Within SevenNet-0 (machine-learned potential), AlRbS2 (Ama2) is found to have a cell volume of 535.1 Å³ and a number of formula units Z of 4.

LuAlMgO4 (I4mm) was studied in LDA, where its conventional cell volume equals 145.1 Å³ and its number of formula units Z equals 2.

Within MACE-MPA-0 (machine-learned potential), Ti5NiPd2Si8 (Pm) is found to have a volume of the unit cell (Z = 1) of 231.7 Å³.

Within GGA-PBEsol, Ca4GeSe5 (I4) is found to have a conventional cell volume (Z = 2) of 495.6 Å³.

Within MACE-MPA-0 (machine-learned potential), spinel Ga2ZnO4 (Fd-3m) is found to have a cell volume of 605.6 Å³ and a number of atoms in the cell of 56.

Within optB88-vdW, Y2S2Se (R-3m) is found to have a unit cell volume (hexagonal axes, Z = 3) of 395.6 Å³.

Within GGA-PBEsol, MoB2 (P63/mmc) is found to have a volume of the unit cell of 56.34 Å³ and a number of formula units Z of 2.

Within r²SCAN, tetragonal MoSrO4 is found to have a unit cell volume (Z = 4) of 352.0 Å³.

Zn4Ir3 (R-3m) was studied in LDA, where its cell volume V (hexagonal axes, Z = 3) equals 302.3 Å³.

Within MS-PBEl, AuTa (Pmmn) is found to have a unit-cell volume of 68.90 Å³, a number of formula units Z of 2 and a volume per atom of 17.23 Å³.

ZnAu (P4/nmm) was studied in GGA-PBEsol, where its unit cell volume (Z = 2) equals 62.97 Å³.

RuAl12 (Im-3) was studied in r²SCAN, where its unit cell volume (26 atoms) equals 415.9 Å³.

GaCoCe (C2/m) was studied in r²SCAN, where its volume of the conventional unit cell equals 217.6 Å³ and its number of atoms in the cell equals 12.

Within PBEsol+D3(BJ), MgCd3Hg2Zn2Te8 (C2) is found to have a volume of the unit cell of 993.4 Å³ and a number of formula units Z of 2.

V2Mn2BaO8 (R-3) was studied in r²SCAN+U, where its cell volume (hexagonal axes) equals 519.5 Å³, its number of atoms in the cell equals 39 and its volume per atom equals 13.32 Å³.

Al4InAs5 (P21) was studied in r²SCAN, where its volume of the conventional unit cell equals 476.6 Å³ and its number of formula units Z equals 2.